## cubic Cl6Cs2LuRb (Fm-3m)
r2SCAN+rVV10 results
electron density of states mass: 0.42 m_e
effective density of conduction states at 300 K: 6.9e+18 per cm³
distance to the next conduction band: 0.24 eV
hole mass: 3.7 m_e
hole density of states mass: 12 m_e
effective density of valence states at 300 K: 1e+21 per cm³

## triclinic C38H30Ge2O2Pt (P-1)
r2SCAN+rVV10 results
electron density of states mass: 9.2 m_e
effective density of conduction states at 300 K: 7e+20 per cm³
distance to the next conduction band: 1.49 eV
hole mass: 9.7 m_e
hole density of states mass: 5.7 m_e
effective density of valence states at 300 K: 3.4e+20 per cm³

## trigonal Br6CsIrNi (P312)
r2SCAN+U+rVV10 results
electron density of states mass: 10 m_e
effective density of conduction states at 300 K: 8.3e+20 per cm³
distance to the next conduction band of its spin: 0.00 eV
distance to the conduction bottom of the other spin: 0.23 eV
hole mass: 7.9 m_e
hole density of states mass: 9.4 m_e

## AcAlPuO6 (P312)
r2SCAN results
electron density of states mass: 14 m_e
effective density of conduction states at 300 K: 1.3e+21 per cm³
distance to the next conduction band of its spin: 0.01 eV
distance to the conduction bottom of the other spin: 0.65 eV
hole mass: 5.6 m_e
hole density of states mass: 5.7 m_e

## monoclinic Cu2Se3SiTeZn (Cm)
r2SCAN results
electron density of states mass: 0.13 m_e
effective density of conduction states at 300 K: 1.2e+18 per cm³
distance to the next conduction band: 0.94 eV
hole mass: 0.52 m_e
hole density of states mass: 0.95 m_e
effective density of valence states at 300 K: 2.3e+19 per cm³

## rhombohedral AgLiPa2S6 (R3)
r2SCAN results
electron density of states mass: 3.7 m_e
effective density of conduction states at 300 K: 1.8e+20 per cm³
distance to the next conduction band: 0.02 eV
hole mass: 1.8 m_e
hole density of states mass: 5.3 m_e
effective density of valence states at 300 K: 3e+20 per cm³

## Fr2Mg3F8 (C2/m)
r2SCAN results
electron density of states mass: 0.50 m_e
effective density of conduction states at 300 K: 8.8e+18 per cm³
distance to the next conduction band: 1.33 eV
hole mass: 4.9 m_e
hole density of states mass: 6.6 m_e
effective density of valence states at 300 K: 4.3e+20 per cm³

## K3AcPu2S6 (C2/m)
r2SCAN+rVV10 results
electron density of states mass: 7.6 m_e
effective density of conduction states at 300 K: 5.3e+20 per cm³
distance to the next conduction band of its spin: 0.02 eV
distance to the conduction bottom of the other spin: 0.91 eV
hole mass: 8.4 m_e
hole density of states mass: 3.9 m_e

## triclinic C12H14N2O4Zn (P-1)
r2SCAN+rVV10 results
electron density of states mass: 5.7 m_e
effective density of conduction states at 300 K: 3.4e+20 per cm³
distance to the next conduction band: 0.21 eV
hole mass: 6.5 m_e
hole density of states mass: 4.6 m_e
effective density of valence states at 300 K: 2.4e+20 per cm³

## orthorhombic LaO6TaTi (Pna2_1)
r2SCAN results
electron density of states mass: 3.2 m_e
effective density of conduction states at 300 K: 1.4e+20 per cm³
distance to the next conduction band: 0.00 eV
hole mass: 3.8 m_e
hole density of states mass: 6.8 m_e
effective density of valence states at 300 K: 4.5e+20 per cm³

## monoclinic C4H5N3 (C2/c)
r2SCAN+rVV10 results
electron density of states mass: 5.7 m_e
effective density of conduction states at 300 K: 3.4e+20 per cm³
distance to the next conduction band: 0.00 eV
hole mass: 6.2 m_e
hole density of states mass: 7.3 m_e
effective density of valence states at 300 K: 4.9e+20 per cm³

## enargite AsCu3S4
r2SCAN results
electron density of states mass: 0.12 m_e
effective density of conduction states at 300 K: 1.1e+18 per cm³
distance to the next conduction band: 0.21 eV
hole mass: 0.96 m_e
hole density of states mass: 1.2 m_e
effective density of valence states at 300 K: 3.2e+19 per cm³

## monoclinic Mg2NpRb3S6 (C2/m)
r2SCAN+rVV10 results
electron density of states mass: 8.5 m_e
effective density of conduction states at 300 K: 6.2e+20 per cm³
distance to the next conduction band of its spin: 0.05 eV
hole mass: 9.3 m_e
hole density of states mass: 6.8 m_e
effective density of valence states at 300 K: 4.4e+20 per cm³

## trigonal Br9K3Mn2Sn (P-3m1)
r2SCAN+U+rVV10 results
electron density of states mass: 0.34 m_e
effective density of conduction states at 300 K: 5e+18 per cm³
distance to the next conduction band of its spin: 0.66 eV
hole mass: 1.3 m_e
hole density of states mass: 2.1 m_e
effective density of valence states at 300 K: 7.7e+19 per cm³

## orthorhombic CrO4S (Cmcm)
r2SCAN+U results
electron density of states mass: 1.2 m_e
effective density of conduction states at 300 K: 3.4e+19 per cm³
distance to the next conduction band of its spin: 0.72 eV
hole mass: 3.7 m_e
hole density of states mass: 8.8 m_e
effective density of valence states at 300 K: 6.6e+20 per cm³

## Sr2MgNpS5 (Cmc21)
r2SCAN results
electron density of states mass: 8.3 m_e
effective density of conduction states at 300 K: 6e+20 per cm³
distance to the next conduction band of its spin: 0.00 eV
hole mass: 7.3 m_e
hole density of states mass: 8.4 m_e
effective density of valence states at 300 K: 6.1e+20 per cm³